Computed values

| formula | symmetry | theory | result |
|---|---|---|---|
| Cs2Rh2NpS6 | C2/m | r2SCAN+rVV10 | E_coh per atom 4.54 eV per atom; crystal density 5.43 g/cc; energy of formation including the spin-orbit interaction -1.213 eV per atom |
| ordered Ba0.1Sr0.4Ca0.5 | P4/mmm | DFT-r2SCAN | E_coh per atom 1.94 eV per atom; crystal density 2.26 g/cc |
| La2Rh | P-3m1 | r2SCAN+rVV10 | E_coh per atom 5.28 eV per atom; crystal density 6.40 g/cc |
| ordered Ba0.75Ca0.25 | Fm-3m | DFT-r2SCAN | E_coh per atom 2.02 eV per atom; crystal density 3.18 g/cc |